First-principles data

Na₆H₂Cl₃F in Cm, monoclinic by r2SCAN meta-GGA → unit-cell volume (24 atoms) 431.3 Å³
HfZr₂N₃ in P-6m2, hexagonal by BEEF-vdW → cell volume V 144.5 Å³, number of atoms in the cell 12
WZrTe₄ in P2₁/m, monoclinic by PBE+D3(BJ) → volume of the conventional unit cell (12 atoms) 318.9 Å³, volume per atom 26.58 Å³
1T-TiTe2 in P-3m1 by BEEF-vdW → volume of the unit cell 85.53 Å³, number of atoms in the cell 3
La2Pt3Pd4 in Fmmm by DFT (PBEsol) → cell volume V (36 atoms) 661.4 Å³, volume per atom 18.37 Å³
Cd₂Zn₅S₅Te₂ in R3m, rhombohedral by r2SCAN+SOC → unit cell volume (hexagonal axes) 995.5 Å³, number of atoms in the cell 42
Cs₂TcIBr₅ in I4mm, tetragonal by r2SCAN+rVV10 → unit cell volume 627.3 Å³, number of formula units Z 2
Rh₂MnIn in Fm-3m, cubic by r2SCAN meta-GGA → cell volume V 244.3 Å³, number of formula units Z 4
PtCu₅Ni in P1, triclinic by EAM (force field) → volume of the conventional unit cell (Z = 1) 81.01 Å³
BaPtTe₂ in Cmcm, orthorhombic by r2SCAN meta-GGA → cell volume V (Z = 4) 549.4 Å³, volume per atom 34.34 Å³
Hf3TiRh2 in P4mm by DFT (PBEsol) → unit cell volume (6 atoms) 104.1 Å³
Ba₇Cu₂₄ZnO₃₂ in P1, triclinic by r2SCAN+U → unit-cell volume (64 atoms) 940.8 Å³